DFT results

We ran r2SCAN+rVV10, harmonic, at constant volume on AlZnSbTe (R3m) and found that its molar heat capacity at constant volume at 298 K (harmonic, r²SCAN) is 93.2 J/(mol K). We ran r2SCAN, harmonic, at constant volume on AgSbO3 (F-43m) and found that its molar heat capacity at constant volume at 298 K (harmonic, r²SCAN) is 97.5 J/(mol K). When Y$_{5}$N (R$\bar{3}$m) is calculated with r2SCAN, harmonic, at constant volume, the molar heat capacity at constant volume at 298 K (harmonic, r²SCAN) is 140.4 J/(mol K). We ran r2SCAN, harmonic, at constant volume on orthorhombic palladium monogermanide (PdGe) (element: Pd) and found that its molar heat capacity at constant volume at 298 K (harmonic, r²SCAN) is 47.6 J/(mol K). We ran r2SCAN, harmonic, at constant volume on Sc3BiAs (Pnma) and found that its molar heat capacity at constant volume at 298 K (harmonic, r²SCAN) is 118.0 J/(mol K). We ran r2SCAN, harmonic, at constant volume on Nb$_{5}$O$_{7}$ (P4/mmm) and found that its molar heat capacity at constant volume at 298 K (harmonic, r²SCAN) is 234 J/(mol K). We ran r2SCAN, harmonic, at constant volume on In$_{3}$Sr$_{7}$O$_{2}$ (Cmmm) and found that its molar heat capacity at constant volume at 298 K (harmonic, r²SCAN) is 288 J/(mol K). When antiperovskite AlLa$_{3}$N (Pm$\bar{3}$m) (at: R) is calculated with r2SCAN, harmonic, at constant volume, the molar heat capacity at constant volume at 298 K (harmonic, r²SCAN) is 118.0 J/(mol K).